Simulation summary

- orthorhombic CuK7O4 [No. 44]: MACE-MPA-0 (machine-learned potential) (remark: doubtful: it relaxed to a cell whose proportions differ from the given one's by over 8%) unit-cell volume 589.6 Å³, number of formula units Z 2
- monoclinic SnAcN [No. 12]: DFT-PBEsol unit-cell volume 287.5 Å³, number of formula units Z 4